Calculated properties

In6Te2Se3S in P3m1, #156; rev-vdW-DF2; ΔEf: -0.42 eV atom⁻¹
YAlSn2 in P4/mmm, #123; r2SCAN; ΔEf: -0.38 eV atom⁻¹